Simulation summary

With r2SCAN+rVV10 shifted to the HSE06 gap, we obtain for monoclinic Si2SeS3 in Cm a zero-frequency electronic refractive index of 2.12, a high-frequency relative permittivity of 4.50, an index of refraction at 589 nm of 2.19, a birefringence Δn at long wavelengths of 0.236, a birefringence at a wavelength of 589 nm of 0.259 and a V-number of 24.
Calculations on TlSrMnCl6 in P-3 with r2SCAN+U+rVV10 shifted to the HSE06 gap yield a zero-frequency electronic refractive index of 1.97, a high-frequency relative permittivity of 3.86, an index of refraction at 589 nm of 1.79, a birefringence Δn at long wavelengths of 0.002, a birefringence at a wavelength of 589 nm of 0.267 and a direct absorption onset at α = 1 μm⁻¹ of 1.75 eV.